r2SCAN's bands fitted to HSE06's (with spin-orbit coupling) run on CaBi₂O₆ (space group P3̄1m) finished: HSE06+SOC band gap of the bands used = 2.67 eV
r2SCAN's bands fitted to HSE06's (with spin-orbit coupling) run on ordered Cd₀.₅Zn₀.₅Se₀.₅S₀.₅ (space group R3m) finished: HSE06+SOC band gap of the bands used = 1.50 eV